First-principles data

Formula; Space group; Method; Result
NdCuS2; P2_1/c; r2SCAN; cell volume V (16 atoms) 319.0 Å³
LuY2FeCo8; R3m; SevenNet-0 (machine-learned potential); "cell volume V (hexagonal axes) 518.6 Å³; number of formula units Z 3"